{"compound": "Ba2Ir3CuSb4", "space_group": "P-4m2", "method": "r2SCAN meta-GGA", "real part of the relative permittivity at 633 nm": -2.3, "ε2 at 633 nm": 10}
{"compound": "Co2GaGe", "space_group": "P4/mmm", "method": "r2SCAN meta-GGA", "real part of the relative permittivity at 633 nm": 6.0, "ε2 at 633 nm": 15}
{"compound": "Ta3WMo2", "space_group": "P4/mmm", "method": "r2SCAN meta-GGA", "real part of the relative permittivity at 633 nm": -3.1, "ε2 at 633 nm": 15}
{"compound": "Ir3In7", "space_group": "Im-3m", "method": "r2SCAN meta-GGA", "real part of the relative permittivity at 633 nm": 5.2, "ε2 at 633 nm": 11}
{"compound": "Fr2Hg2F7", "space_group": "C2/m", "method": "r2SCAN meta-GGA", "real part of the relative permittivity at 633 nm": 2.3, "ε2 at 633 nm": 0.20}
{"compound": "Ca2MoNi3P4", "space_group": "P-4m2", "method": "r2SCAN meta-GGA", "real part of the relative permittivity at 633 nm": 1.0, "ε2 at 633 nm": 20}
{"compound": "LaMg5Rh2", "space_group": "Immm", "method": "r2SCAN meta-GGA", "real part of the relative permittivity at 633 nm": -11, "ε2 at 633 nm": 12}
{"compound": "Ti3Ta2B6", "space_group": "Cmmm", "method": "r2SCAN meta-GGA", "real part of the relative permittivity at 633 nm": 5.5, "ε2 at 633 nm": 22}
{"compound": "Cu5AuAl2", "space_group": "Pbam", "method": "r2SCAN meta-GGA", "real part of the relative permittivity at 633 nm": -7.6, "ε2 at 633 nm": 4.9}
{"compound": "YbAgBi", "space_group": "P63mc", "method": "r2SCAN+rVV10", "real part of the relative permittivity at 633 nm": 13, "ε2 at 633 nm": 12}
{"compound": "LiRh3", "space_group": "Imm2", "method": "r2SCAN meta-GGA", "real part of the relative permittivity at 633 nm": -21, "ε2 at 633 nm": 36}
{"compound": "TiTaCo2", "space_group": "P4/mmm", "method": "r2SCAN meta-GGA", "real part of the relative permittivity at 633 nm": 10, "ε2 at 633 nm": 19}